As3Cs6Tl (P2_1/m) was studied in r2SCAN+rVV10, where its Vzz at the Tl nucleus equals 54.1 ×10²¹ V/m² and its asymmetry parameter of the electric field gradient at Tl equals 0.12. K2ZnBr4 (dipotassium tetrabromozincate) (P2_1) was studied in r2SCAN+rVV10, where its Vzz at the Zn nucleus equals 0.76 ×10²¹ V/m², its asymmetry parameter of the electric field gradient at Zn equals 0.40, its magnitude of the Zn quadrupole coupling constant equals 2.24 MHz and its highest Zn NQR frequency equals 0.651 MHz.